Calculated properties

Task: estimate the r2SCAN result for Y2O2Te (I4/mmm) (+0.8% biaxial strain in the (110) plane).
Answer: volume 19 A^3/atom

Task: estimate the r2SCAN result for CaAuP (P63/mmc).
Answer: Au 5d orbital occupancy per atom 9.6, occupied Au 5d band centre relative to EF -5.99 eV, P 3p orbital occupancy per atom 4.5 and occupied P 3p band centre relative to EF -4.04 eV

Task: estimate the r2SCAN with hybrid band edges result for amorphous Si0.8Ti0.2O2 on GaN (remark: a learned potential made the glass; this method failed a lab check: barrier for electrons).
Answer: conduction-edge offset (Si0.8Ti0.2O2 relative to GaN) 2.22 eV

Q: What does r2SCAN+rVV10 give for YScSe3 (Imm2)?
A: The principal EFG component Vzz at the Y site is -0.36 ×10²¹ V/m², the η of the EFG at Y is 0.99, the principal EFG component Vzz at the Sc site is 1.54 ×10²¹ V/m², the η of the EFG at Sc is 0.28, the absolute value of eQV_zz/h at the scandium nucleus is 8.21 MHz and the highest NQR transition frequency for Sc is 1.75 MHz.

Task: estimate the r2SCAN result for Ca2Pd3CuGe4 (P-4m2).
Answer: spectral extent of optical hyperbolicity 0.00 eV and average imaginary part of the interband relative permittivity (800–2500 nm) 35

Q: What does GW (G0W0@r2SCAN) give for Sr2Sc2O5 (C2/m)?
A: The calculated energy band gap is 5.8 eV.

Q: What does r2SCAN give for Sc4RhPt2Ag (R-3m)?
A: The elastic stiffness constant C11 is 200 GPa, the elastic stiffness constant C12 is 104 GPa, the elastic stiffness constant C13 is 97.3 GPa, the elastic stiffness constant C33 is 198 GPa, the elastic stiffness constant C44 is 47.7 GPa and the elastic stiffness constant C14 is -5.7 GPa.

Q: What does r2SCAN+rVV10 give for Ge2O3 (R-3)?
A: The E_form is -1.6 eV/atom.

Task: estimate the r2SCAN+U result for RaCo2CmO5 (P4/mmm).
Answer: first-neighbor distance r(Co–O) 1.99 Å, minimum Cm–O interatomic distance 2.45 Å and first-neighbor distance r(Ra–O) 2.79 Å

Task: estimate the HSE06 result for a gallium dopant on a niobium site in niobium-oxygen glass (28.6 at.% Nb and 71.4 at.% O) (remark: this method failed its lab check; a learned potential made the glass; the carrier often lies away from the defect).
Answer: site-to-site standard deviation of the ε(-2/-3) transition level relative to the valence band maximum 0.09 eV and site-to-site standard deviation of the ε(-3/-4) transition level relative to the valence band maximum 0.11 eV

Task: estimate the SevenNet-l3i5 (machine-learned potential) result for Mg3Ir2RhIn3 (P-62m).
Answer: softest optical mode frequency at q = 0 (negative if unstable) 57.64 1/cm

Task: estimate the r2SCAN result for CaTi5O11 (Pnma).
Answer: principal EFG component Vzz at the Ca site -2.31 ×10²¹ V/m², η of the EFG at Ca 0.27, absolute value of eQV_zz/h at the calcium nucleus 2.27 MHz and highest NQR transition frequency for Ca 0.484 MHz

Task: estimate the r2SCAN+SOC result for WTaCu2 (P-6m2) (on the lattice of TiTaCu2).
Answer: calculated energy band gap 0.0 eV

Task: estimate the r2SCAN result for Zr2CrPt (P4/mmm).
Answer: absorption cross section per particle volume (C_abs/V) for a small sphere immersed in water, 400 to 700 nm 13 μm²/μm³ and absorption cross section per particle volume (C_abs/V) for a small sphere immersed in water, 700 to 1350 nm 4.8 μm²/μm³

Task: estimate the Boltzmann equation in the hybrid HSE06 result for Be3MoN4 (P-43m) (temperature: 300).
Answer: average lattice thermal conductivity at 300 K (HSE06) 57.0 W/(m·K), lattice thermal conductivity along the least conductive direction at 300 K (BTE, HSE06) 56.96 W/(m·K), lattice thermal conductivity anisotropy ratio κ_max/κ_min at 300 K (BTE, HSE06) 1.00, average fractional linewidth Γ/ω at T = 300 K from the HSE06 phonon BTE 0.41 % and ratio of coherences' conductivity κC to total lattice thermal conductivity at 300 K (Boltzmann equation, HSE06) 0.77 %

Q: What does HSE06 with spin–orbit coupling give for electrons in Bi2CuScS5 (Cmc21)?
A: The thermoelectric power (TEP) at 600 K with doping of 1e+18 per cubic centimetre is -577 uV/K, the thermoelectric power (TEP) at 600 K with doping of 1e+19 per cubic centimetre is -382 uV/K, the thermoelectric power (TEP) at 600 K with doping of 1e+20 per cubic centimetre is -211 uV/K and the thermoelectric power (TEP) at 600 K with doping of 1e+21 per cubic centimetre is -73 uV/K.

Task: estimate the HSE06 result for a complex of a nitrogen dopant on an oxygen site and a fluorine dopant on an oxygen site in argutite (GeO2).
Answer: M_tot (q = +1) 1 μB and M_tot (q = 0) 0 μB

Q: What does PBEsol give for CaAg10Al2 (Fmmm)?
A: The line resistivity at 8 nm linewidth and 300 K (square cross-section) is 23.6 micro-ohm cm.

Task: estimate the r2SCAN result for LaCH (C2/m).
Answer: N(EF) 0.30 per eV per atom

Task: estimate the HSE06 with spin–orbit coupling result for Cd0.3125Mg0.6875Se0.0625Te0.9375/Hg0.3125Zn0.1875Cd0.5Te on CdTe(001).
Answer: conduction band offset (Hg0.3125Zn0.1875Cd0.5Te relative to Cd0.3125Mg0.6875Se0.0625Te0.9375) -0.875 eV, valence band offset (Cd0.3125Mg0.6875Se0.0625Te0.9375 relative to Hg0.3125Zn0.1875Cd0.5Te) -0.610 eV, calculated energy gap of Cd0.3125Mg0.6875Se0.0625Te0.9375 2.245 eV and calculated energy gap of Hg0.3125Zn0.1875Cd0.5Te 0.760 eV

Q: What does r2SCAN+rVV10 give for MoSeS (P-3m1) (at 600 K)?
A: The cubic anharmonicity of the forces at classical thermal amplitudes as a percentage of the harmonic term is 16, the Γ_4ph as a percentage of Γ_total for heat-carrying phonons is 3 and the coherences' conductivity κC as a percentage of total lattice thermal conductivity is 0.00.

Task: estimate the r2SCAN+rVV10 result for a Heusler Co2FeSi(110)/orthorhombic Sc2Te3(001) stack (remark: this method failed a lab check: work of separation).
Answer: ideal work of separation (W_sep) 1.78 J m⁻²

Q: What does r2SCAN give for Ba2AlF7 (C2/c)?
A: The elastic stiffness constant C11 is 104 GPa, the elastic stiffness constant C12 is 37.7 GPa, the elastic stiffness constant C13 is 30.2 GPa, the elastic stiffness constant C22 is 64.0 GPa, the elastic stiffness constant C23 is 54.3 GPa and the elastic stiffness constant C33 is 80.0 GPa.

Q: What does r2SCAN+U give for CdNp2F11 (Ibam)?
A: The first-neighbor distance r(Np–F) is 2.12 Å and the first-neighbor distance r(Cd–F) is 2.32 Å.

Q: What does r2SCAN give for NaCuPO4 (P21/c)?
A: The calculated smallest direct band-gap energy Eg,dir is 1.24 eV.

Q: What does r2SCAN give for Mg5Ga4Bi (P4/mmm)?
A: The Fermi-level DOS projected onto Ga 4s orbitals (per eV per Ga atom) is 0.11, the Fermi-level DOS projected onto Ga 4p orbitals (per eV per Ga atom) is 0.45, the Fermi-level DOS projected onto Bi 6s orbitals (per eV per Bi atom) is 0.033 and the Fermi-level DOS projected onto Bi 6p orbitals (per eV per Bi atom) is 0.50.

Task: estimate the r2SCAN+rVV10 result for C18H14N2O2S2 (P21/c).
Answer: E_form -0.1 eV/atom

Task: estimate the r2SCAN result for Ta2Nb5MoAsP7 (Cm) (middle pair).
Answer: closest separation of the Mo atom pair 4.769 Å

Q: What does r2SCAN give for CaCo2GeSi (103) (I4mm) (Co-terminated, with Si beneath)?
A: The vacuum work function is 3.9 eV.

Q: What does r2SCAN+rVV10 give for K2Ag2PuTe4 (C2/m)?
A: The VBM-referenced center of mass of the occupied Pu 5f partial DOS is -1.40 eV, the Te 5s orbital occupancy per atom is 1.7, the VBM-referenced center of mass of the occupied Te 5s partial DOS is -10.66 eV, the Te 5p orbital occupancy per atom is 4.7 and the VBM-referenced center of mass of the occupied Te 5p partial DOS is -2.06 eV.

Q: What does r2SCAN+rVV10 shifted to the HSE06 gap give for C16H12Cl2O3 (Cc)?
A: The threshold energy for direct absorption of 1 per micrometer is 4.26 eV, the calculated absorption onset energy minus bandgap is 0.21 eV, the threshold energy for direct absorption of 10 per micrometer is 4.64 eV, the coefficient of direct absorption for 589 nm light is 0.00 per μm and the ideal solar cell efficiency η (thickness L = 0.5 μm, direct absorption) is 0.0 %.

Q: What does r2SCAN+rVV10 with dielectric-dependent hybrid r2SCAN band edges give for the cubic AlAs(110)/tetragonal InGaAs2(100) [zincblende (110)] heterojunction, coincidence cell 3 (remark: this method missed its lab check)?
A: The valence band offset (AlAs relative to InGaAs2) is -0.84 eV and the conduction band offset (AlAs relative to InGaAs2) is 0.81 eV.